AgYSrTe₃ (Cmcm), (010) surface, Sr-terminated, with 2 Te beneath
functional: r2SCAN+rVV10
shift of the outer Sr atoms toward the vacuum, relative to the slab midplane: -0.73 Å

L21 InCu₂Nd
functional: DFT (r2SCAN)
real permittivity ε′ at 633 nm: 6.2
ε″(633 nm): 20